Computed values

compound & symmetry & method & result \\
\hline
NaCdF3 & R3c & DFT-r2SCAN & ΔE_hull 20 meV/atom; atomization energy per atom 3.61 eV/atom; calculated density 4.50 g/cc \\
iron vanadium selenide Fe2VSe3 & P21/m, monoclinic & r²SCAN+rVV10 & ΔE_hull 41 meV/atom; atomization energy per atom 4.40 eV/atom; calculated density 5.48 g/cc \\
NbS2I2 & P-1 & r²SCAN+rVV10 & ΔE_hull 0.0 meV/atom; atomization energy per atom 3.95 eV/atom; calculated density 4.73 g/cc; formation energy with SOC -0.770 eV/atom \\
BiAlSCl4 & I-4, tetragonal & r²SCAN+rVV10 & ΔE_hull 6 meV/atom; atomization energy per atom 3.50 eV/atom; calculated density 3.56 g/cc; formation energy with SOC -1.364 eV/atom \\
Ca2NiPoO6 & P21/c, monoclinic & r²SCAN+U & ΔE_hull 17 meV/atom; calculated density 5.98 g/cc; formation energy with SOC -1.939 eV/atom \\
PbPu2O6 & C2/m & DFT-r2SCAN & ΔE_hull 117 meV/atom; atomization energy per atom 5.52 eV/atom; calculated density 8.35 g/cc; formation energy with SOC -2.616 eV/atom \\
strontium magnesium fluoride Sr4Mg3F14 & P-62m, hexagonal & DFT-r2SCAN & ΔE_hull 25 meV/atom; atomization energy per atom 5.21 eV/atom; calculated density 4.14 g/cc \\
barium strontium zirconium oxide BaSrZr2O6 & Cmmm, orthorhombic & DFT-r2SCAN & ΔE_hull 22 meV/atom; atomization energy per atom 6.80 eV/atom; calculated density 5.78 g/cc \\
BiBr2F & Immm, orthorhombic & r²SCAN+rVV10 & ΔE_hull 60 meV/atom; atomization energy per atom 2.97 eV/atom; calculated density 5.46 g/cc; formation energy with SOC -1.261 eV/atom \\
Ba2Mg2As2O & P63/mmc & r²SCAN+rVV10 & ΔE_hull 67 meV/atom; atomization energy per atom 4.14 eV/atom; calculated density 4.69 g/cc \\
C3H5LiO4 & P21/c, monoclinic & r²SCAN+rVV10 & ΔE_hull 155 meV/atom; atomization energy per atom 4.61 eV/atom; calculated density 1.58 g/cc \\
Zn3TeO6 (zinc orthotellurate) & R-3, rhombohedral & DFT-r2SCAN & ΔE_hull 30 meV/atom; atomization energy per atom 3.82 eV/atom; calculated density 6.22 g/cc; formation energy with SOC -1.435 eV/atom \\
La2NiMnO6 (lanthanum nickel manganite) & Fm-3m, cubic & r²SCAN+U & ΔE_hull 34 meV/atom; calculated density 7.05 g/cc \\
sodium indium gallium bromide NaInGa2Br8 & P-3, trigonal & r²SCAN+rVV10 & ΔE_hull 11 meV/atom; atomization energy per atom 2.87 eV/atom; calculated density 4.06 g/cc \\
C8H8N2O2 & P-1, triclinic & r²SCAN+rVV10 & ΔE_hull 374 meV/atom; atomization energy per atom 4.85 eV/atom; calculated density 1.58 g/cc \\
silver indium hafnium sulfide AgInHfS4 & Imma, orthorhombic & DFT-r2SCAN & ΔE_hull 17 meV/atom; atomization energy per atom 4.44 eV/atom; calculated density 5.59 g/cc; formation energy with SOC -1.083 eV/atom \\
NaH2Cl & Cmcm, orthorhombic & r²SCAN+rVV10 & ΔE_hull 78 meV/atom; atomization energy per atom 2.78 eV/atom; calculated density 1.61 g/cc \\
C24H24B2O6 & P-1, triclinic & r²SCAN+rVV10 & ΔE_hull 208 meV/atom; atomization energy per atom 5.14 eV/atom; calculated density 1.45 g/cc \\
scandium tungsten rhenium oxide ScWReO8 & P3m1, trigonal & r²SCAN+rVV10 & ΔE_hull 5 meV/atom; atomization energy per atom 6.38 eV/atom; calculated density 5.24 g/cc; formation energy with SOC -2.421 eV/atom \\
strontium cobalt ruthenium oxide Sr4CoRuO8 & Cmmm, orthorhombic & r²SCAN+U & ΔE_hull 0.0 meV/atom; calculated density 5.53 g/cc \\
barium magnesium hydride Ba2Mg7H18 & P-1, triclinic & DFT-r2SCAN & ΔE_hull 0.0 meV/atom; atomization energy per atom 2.54 eV/atom; calculated density 2.49 g/cc \\
KHgPS4 & P21/m, monoclinic & r²SCAN+rVV10 & ΔE_hull 40 meV/atom; atomization energy per atom 3.10 eV/atom; calculated density 3.86 g/cc; formation energy with SOC -0.597 eV/atom \\
lead tin telluride PbSn3Te4 & Pm-3m, cubic & r²SCAN+rVV10 & ΔE_hull 5 meV/atom; atomization energy per atom 3.27 eV/atom; calculated density 6.88 g/cc; formation energy with SOC -0.300 eV/atom \\
europium molybdenum oxide Eu2Mo4O15 & P-1, triclinic & DFT-r2SCAN & ΔE_hull 2 meV/atom; atomization energy per atom 5.74 eV/atom; calculated density 4.77 g/cc \\